Calculated properties

| crystal | symmetry | case | theory | remark | result |
|---|---|---|---|---|---|
| GaNb$_6$Ti | Amm2, orthorhombic | - | DFT (PBEsol) | - | cell volume per atom 17 Å3/atom |
| PbPtO4 | C2/m | - | r2SCAN + spin-orbit coupling | - | spin-orbit-induced spin splitting in the valence band 0.00 meV; linear-in-k valence-band spin-splitting parameter 0.00 eV Å; energy separation of the spin-split conduction bands 0.00 meV; conduction-band spin-splitting coefficient α 0.00 eV Å |
| Pt$_2$NiO$_6$ | P$\bar{3}$1m, trigonal | temp. 300 K | r2SCAN+U | - | median speed of heat-carrying phonons along the lowest-κ direction 1.5 km/s; median τ$_{ph}$ (heat carriers, lowest-κ direction) 22 ps |
| Y$_4$C$_7$ (10$\bar{2}$) | P2$_1$/c, monoclinic | - | DFT (r2SCAN) | - | work function Φ 3.4 eV |
| HfSi$_3$C$_4$ | Amm2, orthorhombic | - | PBEsol on HSE06 bands + spin-orbit coupling | - | directionally averaged electron mobility at 300 K 715.3 cm2/V·s; p-type carrier mobility at 300 K (orientational average) 62.33 cm2/V·s |
| ordered YAs$_{0.5}$P$_{0.5}$ | P4/mmm, tetragonal | - | DFT (r2SCAN) | - | reflectance at a wavelength of 450 nm 35 %; reflectance at a wavelength of 550 nm 35 %; reflectance at a wavelength of 633 nm 37 %; reflectance at a wavelength of 650 nm 37 % |
| Zn6O(BO3)3(OH) | R3c | - | DFT (r2SCAN) | - | minimum hydrogen–oxygen bond distance d$_{min}$ 1.06 Å; minimum boron–oxygen bond distance d$_{min}$ 1.37 Å; minimum zinc–oxygen bond distance d$_{min}$ 1.93 Å |
| W(110) on an orthorhombic perovskite-type LaScO$_3$(010) substrate | - | - | r2SCAN+rVV10 with HSE06 band edges | - | electron barrier height 2.12 eV |
| SnO | Pmn21 | - | DFT (r2SCAN) | - | temperature coefficient of the conduction band edge at 300 K (fixed lattice) -0.33 meV/K; CBM ZPR (fixed lattice) -72 meV; electron–phonon renormalisation of the conduction band minimum at 300 K with fixed lattice parameters -145 meV |
| Co$_3$N | P6$_3$22, hexagonal | Zn on the Co site, 1 of 18 replaced | PBEsol+DMFT | - | maximum long-time d-shell magnetic moment in the paramagnetic phase 0.553 μB; largest equal-time local magnetic moment of any d shell 1.557 μB |
| InGaZnO4 | P2/m | N on O's site next to N on O's site, an ordered alloy | hybrid DFT (HSE06) | - | pair binding energy for N$_{\mathrm{O}}^{×}$ + N$_{\mathrm{O}}^{•}$ -> (N$_{\mathrm{O}}$–N$_{\mathrm{O}}$)$^{•}$ (positive if bound) 1.74 eV; pair binding energy for N$_{\mathrm{O}}$′ + N$_{\mathrm{O}}^{×}$ -> (N$_{\mathrm{O}}$–N$_{\mathrm{O}}$)′ (positive if bound) 0.00 eV; pair binding energy for N$_{\mathrm{O}}$′ + N$_{\mathrm{O}}$′ -> (N$_{\mathrm{O}}$–N$_{\mathrm{O}}$)′′ (positive if bound) -0.21 eV |
| Pd$_3$NiTe$_8$ | C2/m, monoclinic | - | r2SCAN+rVV10 | - | real relative permittivity (n² − k²) at 633 nm -21; ε$_2$ at 633 nm 21 |
| Cu$_3$Pd$_2$Y | P6/mmm, hexagonal | - | DFT (r2SCAN) | - | plasma energy ħω_p 4.60 eV; rms Fermi velocity ⟨v_F²⟩^(1/2) 6.32 ×10⁵ m/s; resistivity–mean free path product (ρλ) 16.0 ×10⁻¹⁶ Ω m²; smallest intraband plasma frequency 4.29 eV; largest intraband plasma frequency 5.17 eV; ρλ product along the best axis 12.8 ×10⁻¹⁶ Ω m² |
| Rb3Pm2TmTe6 | C2/m | - | r2SCAN+rVV10 | - | electron effective mass 0.50 m_0 |
| Pt$_2$MoMg | P4/mmm, tetragonal | - | DFT (r2SCAN) | - | electronic density of states N(E$_F$) with SO coupling 0.49 per eV per atom |
| ZnIn2TeS3 | P1 | holes | r2SCAN + spin-orbit coupling | - | S at carrier concentration 1e+18 cm⁻³ and T = 600 K 605 μV K⁻¹; S at carrier concentration 1e+19 cm⁻³ and T = 600 K 409 μV K⁻¹; S at carrier concentration 1e+20 cm⁻³ and T = 600 K 229 μV K⁻¹; S at carrier concentration 1e+21 cm⁻³ and T = 600 K 99 μV K⁻¹ |
| AuPtTi$_2$ | P4/mmm, tetragonal | - | DFT (r2SCAN) | - | CIE 1976 lightness 77; CIELAB a* 2; b* value 3; metric chroma C*$_{ab}$ 4 |
| CmRuCu | Imma, orthorhombic | - | DFT (r2SCAN) | - | Cm 6d orbital occupancy per atom 2.4; centre of gravity of the filled curium 6d states with respect to the Fermi energy -2.68 eV; Cm 5f orbital occupancy per atom 7.1; centre of gravity of the filled curium 5f states with respect to the Fermi energy -3.26 eV; ruthenium 4d occupation number per atom 7.4; centre of gravity of the occupied Ru 4d states with respect to the Fermi energy -2.27 eV |
| Y$_2$BaO$_4$ | Pnma, orthorhombic | - | DFT (r2SCAN) | - | elastic modulus c$_{44}$ 62.0 GPa; elastic modulus c$_{55}$ 61.7 GPa; elastic modulus c$_{66}$ 56.6 GPa |
| TlV(SO4)2 | P-3 | - | r2SCAN+U | - | n-type DOS effective mass 5.2 m_0; conduction band effective density of states N$_c$ at 300 K 3e+20 cm^-3; separation between the lowest conduction band and the next one of the same spin 2.00 eV; absolute energy difference between the majority- and minority-spin conduction band edges 1.30 eV; hole effective mass 5.8 m_0; effective hole mass for density of states calculations 8.0 m_0 |
| SnSc$_2$Te (10$\bar{1}$7) | R$\bar{3}$m, rhombohedral | - | r2SCAN+rVV10 | - | work function Φ 4.4 eV |
| InGaN2 | I-42d | - | HSE06+D3 | - | ΔE$_f$ -0.3 eV atom⁻¹ |
| 2H-WSe2 | P63/mmc | Sc on W's site | r2SCAN+rVV10 with HSE06 band edges | further charges may be stable | zero-phonon energy for electron capture at a centre of charge 0 1.07 eV; reorganisation energy λ for electron capture by a centre of charge 0 0.03 eV; vertical emission energy for radiative electron capture by the 0 state 1.04 eV; full width at half maximum of the emission band at 300 K for electron capture at charge 0 0.10 eV |
| BaVS$_2$O$_8$ | R$\bar{3}$, rhombohedral | - | r2SCAN+U | - | V quadrupolar coupling magnitude 0.754 MHz; highest pure quadrupole resonance frequency of vanadium 0.162 MHz; EFG V$_{zz}$ (S) -0.25 ×10²¹ V/m²; asymmetry parameter η of the S EFG tensor 0.00; S quadrupolar coupling magnitude 0.415 MHz; highest pure quadrupole resonance frequency of sulfur 0.207 MHz |